Calculated properties

| compound | symmetry | system | method | remark | result |
|---|---|---|---|---|---|
| Mg2Ge3O8 | C2/m, No. 12 | O self-interstitial | r2SCAN with HSE06 band edges | - | E_ZPL (hole capture, initial charge -1) 4.02 eV; lattice relaxation energy for hole capture by the -1 charge state 2.60 eV; PL peak position for radiative hole capture by the -1 charge state 1.41 eV; photoluminescence linewidth at 300 K for recombination of a valence-band hole with the defect in charge state -1 0.97 eV |
| kesterite AgCuZnSnSe4 | - | Ag-site Pr | r2SCAN+rVV10 with HSE06 band edges | further charges may be stable | E_ZPL (hole capture, initial charge +1) 0.54 eV; lattice relaxation energy for hole capture by the +1 charge state 0.36 eV; average phonon energy ⟨ħω⟩ for hole trapping at a defect of charge +1 11 meV; crossing-point barrier for nonradiative multiphonon hole capture by the center in charge state +1 0.02 eV |
| Ca4GeP4 | P4_2/nmc, No. 137 | P-site O | r2SCAN with HSE06 band edges | - | E_ZPL (hole capture, initial charge 0) 0.59 eV; lattice relaxation energy for hole capture by the 0 charge state 0.42 eV |
| BaAg2O2 | I4_1/amd, No. 141 | Ag-site Eu | r2SCAN with HSE06 band edges | further charges may be stable | zero-phonon line (ZPL) for electron capture at q = +2 1.68 eV; reorganisation energy λ for electron capture by a centre of charge +2 0.55 eV; average phonon energy for electron capture in charge state +2 50 meV; classical nonradiative multiphonon (NMP) barrier for electron capture in charge state +2 0.59 eV; PL band maximum ħω_max for radiative capture of a CBM electron in charge state +2 1.13 eV; spectral width of the emission at T = 300 K (e⁻ capture, initial q = +2) 0.45 eV |
| 4H-ZnS | P63mc | Zn on S's site, site 2a at 0 0 0.19 | hybrid DFT (HSE06) | further charges may be stable | E_ZPL (hole capture, initial charge +1) 1.90 eV; lattice relaxation energy for hole capture by the +1 charge state 0.66 eV; average phonon energy ⟨ħω⟩ for hole trapping at a defect of charge +1 22 meV; HR factor S, lower limit (h⁺ capture, charge state +1) 30.1; crossing-point barrier for nonradiative multiphonon hole capture by the center in charge state +1 0.57 eV; PL peak position for radiative hole capture by the +1 charge state 1.24 eV |
| PdSe2O5 | C2/c, No. 15 | interstitial Li | r2SCAN+rVV10 with HSE06 band edges | further charges may be stable | E_ZPL (hole capture, initial charge 0) 1.94 eV; lattice relaxation energy for hole capture by the 0 charge state 0.62 eV; average phonon energy ⟨ħω⟩ for hole trapping at a defect of charge 0 60 meV; HR factor S, lower limit (h⁺ capture, charge state 0) 10.4; crossing-point barrier for nonradiative multiphonon hole capture by the center in charge state 0 0.69 eV; PL peak position for radiative hole capture by the 0 charge state 1.31 eV |
| 4H-SiC | - | Si-site K, Wyckoff position 2a (0, 0, 0) | hybrid DFT (HSE06) | - | E_ZPL (hole capture, initial charge -1) 1.70 eV; lattice relaxation energy for hole capture by the -1 charge state 0.21 eV; average phonon energy ⟨ħω⟩ for hole trapping at a defect of charge -1 88 meV; HR factor S, lower limit (h⁺ capture, charge state -1) 2.4; crossing-point barrier for nonradiative multiphonon hole capture by the center in charge state -1 2.61 eV; PL peak position for radiative hole capture by the -1 charge state 1.49 eV |
| CdZnSe2 | P-4m2, No. 115 | Cd monovacancy | r2SCAN+rVV10 with HSE06 band edges | further charges may be stable | zero-phonon line (ZPL) for electron capture at q = -1 0.97 eV; reorganisation energy λ for electron capture by a centre of charge -1 0.43 eV; average phonon energy for electron capture in charge state -1 16 meV; lower bound on the Huang–Rhys factor S for electron capture in charge state -1 27.5; classical nonradiative multiphonon (NMP) barrier for electron capture in charge state -1 0.17 eV; PL band maximum ħω_max for radiative capture of a CBM electron in charge state -1 0.54 eV |
| Ba2InTaO6 | Fm-3m | Ta vacancy | r2SCAN with HSE06 band edges | - | zero-phonon line (ZPL) for electron capture at q = -1 3.61 eV; reorganisation energy λ for electron capture by a centre of charge -1 2.59 eV; average phonon energy for electron capture in charge state -1 43 meV; lower bound on the Huang–Rhys factor S for electron capture in charge state -1 59.9; classical nonradiative multiphonon (NMP) barrier for electron capture in charge state -1 0.10 eV; PL band maximum ħω_max for radiative capture of a CBM electron in charge state -1 1.03 eV |
| CaB4S7 | Pmn2_1, No. 31 | S-site N, 4b (0.24, 0.84, 0.51) | r2SCAN with HSE06 band edges | further charges may be stable | zero-phonon line (ZPL) for electron capture at q = 0 3.19 eV; reorganisation energy λ for electron capture by a centre of charge 0 0.39 eV; average phonon energy for electron capture in charge state 0 51 meV; lower bound on the Huang–Rhys factor S for electron capture in charge state 0 7.6; classical nonradiative multiphonon (NMP) barrier for electron capture in charge state 0 5.02 eV; PL band maximum ħω_max for radiative capture of a CBM electron in charge state 0 2.80 eV |
| SrCa3Hf4O12 | Pm | Nb on Hf's site, site 2c at 0.49 0.25 0.96 | r2SCAN with HSE06 band edges | further charges may be stable | E_ZPL (hole capture, initial charge 0) 4.42 eV; lattice relaxation energy for hole capture by the 0 charge state 1.04 eV; average phonon energy ⟨ħω⟩ for hole trapping at a defect of charge 0 82 meV; HR factor S, lower limit (h⁺ capture, charge state 0) 12.6; crossing-point barrier for nonradiative multiphonon hole capture by the center in charge state 0 2.75 eV; PL peak position for radiative hole capture by the 0 charge state 3.38 eV |
| orthorhombic LaGaO3 | Pnma | O vacancy, site 8d at 0.23 0.54 0.73 | r2SCAN with HSE06 band edges | further charges may be stable | E_ZPL (hole capture, initial charge +1) 3.27 eV; lattice relaxation energy for hole capture by the +1 charge state 1.02 eV; average phonon energy ⟨ħω⟩ for hole trapping at a defect of charge +1 49 meV; HR factor S, lower limit (h⁺ capture, charge state +1) 20.8; crossing-point barrier for nonradiative multiphonon hole capture by the center in charge state +1 1.23 eV; PL peak position for radiative hole capture by the +1 charge state 2.24 eV |
| MgZnSe2 | P3m1, No. 156 | Zn on the Se site, Wyckoff position 1a (0, 0, 0.62) | r2SCAN+rVV10 with HSE06 band edges | further charges may be stable | E_ZPL (hole capture, initial charge +1) 1.43 eV; lattice relaxation energy for hole capture by the +1 charge state 0.61 eV; average phonon energy ⟨ħω⟩ for hole trapping at a defect of charge +1 18 meV; HR factor S, lower limit (h⁺ capture, charge state +1) 33.0; crossing-point barrier for nonradiative multiphonon hole capture by the center in charge state +1 0.28 eV; PL peak position for radiative hole capture by the +1 charge state 0.82 eV |
| zinc-blende CdTe | F-43m, No. 216 | Te-site F | r2SCAN+rVV10 with HSE06 band edges | - | E_ZPL (hole capture, initial charge -1) 0.83 eV; lattice relaxation energy for hole capture by the -1 charge state 0.40 eV; average phonon energy ⟨ħω⟩ for hole trapping at a defect of charge -1 13 meV; HR factor S, lower limit (h⁺ capture, charge state -1) 31.1; crossing-point barrier for nonradiative multiphonon hole capture by the center in charge state -1 0.11 eV; PL peak position for radiative hole capture by the -1 charge state 0.42 eV |
| rhombohedral perovskite BiAlO3 | - | Bi monovacancy | r2SCAN with HSE06 band edges | - | zero-phonon line (ZPL) for electron capture at q = -2 3.42 eV; reorganisation energy λ for electron capture by a centre of charge -2 1.14 eV; average phonon energy for electron capture in charge state -2 56 meV; lower bound on the Huang–Rhys factor S for electron capture in charge state -2 20.3; classical nonradiative multiphonon (NMP) barrier for electron capture in charge state -2 1.14 eV; PL band maximum ħω_max for radiative capture of a CBM electron in charge state -2 2.28 eV |
| C-type Sc2O3 | - | interstitial Si | r2SCAN with HSE06 band edges | - | E_ZPL (hole capture, initial charge 0) 3.97 eV; lattice relaxation energy for hole capture by the 0 charge state 0.90 eV; average phonon energy ⟨ħω⟩ for hole trapping at a defect of charge 0 71 meV; HR factor S, lower limit (h⁺ capture, charge state 0) 12.7; crossing-point barrier for nonradiative multiphonon hole capture by the center in charge state 0 2.62 eV; PL peak position for radiative hole capture by the 0 charge state 3.07 eV |
| In2TeSe4 | I4/m, No. 87 | Te-site Ni | r2SCAN+rVV10 with HSE06 band edges | further charges may be stable | E_ZPL (hole capture, initial charge -1) 1.60 eV; lattice relaxation energy for hole capture by the -1 charge state 0.31 eV; average phonon energy ⟨ħω⟩ for hole trapping at a defect of charge -1 21 meV; HR factor S, lower limit (h⁺ capture, charge state -1) 14.6; crossing-point barrier for nonradiative multiphonon hole capture by the center in charge state -1 1.36 eV; PL peak position for radiative hole capture by the -1 charge state 1.29 eV |
| Mg2InPN4 | Pmn2_1, No. 31 | Mg on the In site | r2SCAN with HSE06 band edges | further charges may be stable | zero-phonon line (ZPL) for electron capture at q = 0 2.49 eV; reorganisation energy λ for electron capture by a centre of charge 0 0.55 eV; average phonon energy for electron capture in charge state 0 78 meV; lower bound on the Huang–Rhys factor S for electron capture in charge state 0 7.1; classical nonradiative multiphonon (NMP) barrier for electron capture in charge state 0 1.72 eV; PL band maximum ħω_max for radiative capture of a CBM electron in charge state 0 1.94 eV |
| In(SeO3)(OH) | P-1, No. 2 | O-site F, Wyckoff site 2i, x = 0.35, y = 0.88, z = 0.31 | r2SCAN with HSE06 band edges | further charges may be stable | E_ZPL (hole capture, initial charge 0) 3.32 eV; lattice relaxation energy for hole capture by the 0 charge state 1.80 eV; average phonon energy ⟨ħω⟩ for hole trapping at a defect of charge 0 48 meV; HR factor S, lower limit (h⁺ capture, charge state 0) 37.2; crossing-point barrier for nonradiative multiphonon hole capture by the center in charge state 0 0.32 eV; PL peak position for radiative hole capture by the 0 charge state 1.52 eV |
| CdS | P6_3mc, No. 186 | Cd self-interstitial | r2SCAN+rVV10 with HSE06 band edges | further charges may be stable | E_ZPL (hole capture, initial charge +1) 1.76 eV; lattice relaxation energy for hole capture by the +1 charge state 0.40 eV; PL peak position for radiative hole capture by the +1 charge state 1.37 eV; photoluminescence linewidth at 300 K for recombination of a valence-band hole with the defect in charge state +1 0.35 eV |
| Mg3CdTe4 | P-43m | Ni on Mg's site | r2SCAN+rVV10 with HSE06 band edges | - | E_ZPL (hole capture, initial charge -1) 1.82 eV; lattice relaxation energy for hole capture by the -1 charge state 0.20 eV; average phonon energy ⟨ħω⟩ for hole trapping at a defect of charge -1 22 meV; HR factor S, lower limit (h⁺ capture, charge state -1) 9.1; crossing-point barrier for nonradiative multiphonon hole capture by the center in charge state -1 3.27 eV; PL peak position for radiative hole capture by the -1 charge state 1.62 eV |
| NaY(PO4)F | C2/m, No. 12 | F monovacancy | r2SCAN with HSE06 band edges | further charges may be stable | E_ZPL (hole capture, initial charge 0) 5.56 eV; lattice relaxation energy for hole capture by the 0 charge state 1.63 eV; average phonon energy ⟨ħω⟩ for hole trapping at a defect of charge 0 44 meV; HR factor S, lower limit (h⁺ capture, charge state 0) 36.8; crossing-point barrier for nonradiative multiphonon hole capture by the center in charge state 0 2.36 eV; PL peak position for radiative hole capture by the 0 charge state 3.93 eV |
| alpha-Zn2V2O7 | - | Zn-site Mn | r2SCAN with HSE06 band edges | - | E_ZPL (hole capture, initial charge 0) 2.34 eV |
| BaZn(BO3)F | P-6, No. 174 | Zn-site Fe | r2SCAN with HSE06 band edges | - | E_ZPL (hole capture, initial charge 0) 3.00 eV; lattice relaxation energy for hole capture by the 0 charge state 1.29 eV; average phonon energy ⟨ħω⟩ for hole trapping at a defect of charge 0 71 meV; HR factor S, lower limit (h⁺ capture, charge state 0) 18.2; crossing-point barrier for nonradiative multiphonon hole capture by the center in charge state 0 0.57 eV; PL peak position for radiative hole capture by the 0 charge state 1.72 eV |
| wurtzite AlN | P6_3mc, No. 186 | Al-site Mo | r2SCAN with HSE06 band edges | - | zero-phonon line (ZPL) for electron capture at q = +2 3.78 eV; reorganisation energy λ for electron capture by a centre of charge +2 0.76 eV; average phonon energy for electron capture in charge state +2 97 meV; lower bound on the Huang–Rhys factor S for electron capture in charge state +2 7.9; classical nonradiative multiphonon (NMP) barrier for electron capture in charge state +2 2.98 eV; PL band maximum ħω_max for radiative capture of a CBM electron in charge state +2 3.02 eV |
| CuMg2InS4 | I-42m | Zn on In's site | r2SCAN with HSE06 band edges | further charges may be stable | zero-phonon line (ZPL) for electron capture at q = 0 1.74 eV; reorganisation energy λ for electron capture by a centre of charge 0 0.15 eV; PL band maximum ħω_max for radiative capture of a CBM electron in charge state 0 1.60 eV; spectral width of the emission at T = 300 K (e⁻ capture, initial q = 0) 0.21 eV |
| DyPSe3S | P-1, No. 2 | Dy self-interstitial | r2SCAN+rVV10 with HSE06 band edges | further charges may be stable | zero-phonon line (ZPL) for electron capture at q = +3 1.47 eV; reorganisation energy λ for electron capture by a centre of charge +3 0.29 eV; average phonon energy for electron capture in charge state +3 18 meV; lower bound on the Huang–Rhys factor S for electron capture in charge state +3 16.6; classical nonradiative multiphonon (NMP) barrier for electron capture in charge state +3 1.19 eV; PL band maximum ħω_max for radiative capture of a CBM electron in charge state +3 1.18 eV |
| In2SnO5 | Cmcm, No. 63 | In on the Sn site | r2SCAN with HSE06 band edges | - | zero-phonon line (ZPL) for electron capture at q = 0 1.65 eV; reorganisation energy λ for electron capture by a centre of charge 0 1.00 eV; average phonon energy for electron capture in charge state 0 45 meV; lower bound on the Huang–Rhys factor S for electron capture in charge state 0 22.2; classical nonradiative multiphonon (NMP) barrier for electron capture in charge state 0 0.10 eV; PL band maximum ħω_max for radiative capture of a CBM electron in charge state 0 0.65 eV |
| SnB2O3F2 | P31m, No. 157 | F monovacancy | r2SCAN+rVV10 with HSE06 band edges | further charges may be stable | E_ZPL (hole capture, initial charge -1) 3.85 eV; lattice relaxation energy for hole capture by the -1 charge state 1.55 eV; average phonon energy ⟨ħω⟩ for hole trapping at a defect of charge -1 60 meV; crossing-point barrier for nonradiative multiphonon hole capture by the center in charge state -1 0.85 eV; PL peak position for radiative hole capture by the -1 charge state 2.30 eV; photoluminescence linewidth at 300 K for recombination of a valence-band hole with the defect in charge state -1 0.79 eV |
| K3Al2As3 | P2_1/m, No. 11 | As on the Al site | r2SCAN+rVV10 with HSE06 band edges | further charges may be stable | E_ZPL (hole capture, initial charge -2) 1.16 eV; lattice relaxation energy for hole capture by the -2 charge state 0.24 eV; PL peak position for radiative hole capture by the -2 charge state 0.92 eV; photoluminescence linewidth at 300 K for recombination of a valence-band hole with the defect in charge state -2 0.29 eV |
| Ga3AlN4 | P-43m, No. 215 | Ga-site Ho | r2SCAN with HSE06 band edges | - | zero-phonon line (ZPL) for electron capture at q = +1 3.47 eV; reorganisation energy λ for electron capture by a centre of charge +1 0.52 eV; average phonon energy for electron capture in charge state +1 59 meV; lower bound on the Huang–Rhys factor S for electron capture in charge state +1 8.7; classical nonradiative multiphonon (NMP) barrier for electron capture in charge state +1 4.23 eV; PL band maximum ħω_max for radiative capture of a CBM electron in charge state +1 2.95 eV |
| 2H-InAs | - | In-site Ni | r2SCAN+rVV10 with HSE06 band edges | - | E_ZPL (hole capture, initial charge -1) 0.26 eV; lattice relaxation energy for hole capture by the -1 charge state 0.10 eV; average phonon energy ⟨ħω⟩ for hole trapping at a defect of charge -1 16 meV; HR factor S, lower limit (h⁺ capture, charge state -1) 6.4; crossing-point barrier for nonradiative multiphonon hole capture by the center in charge state -1 0.06 eV |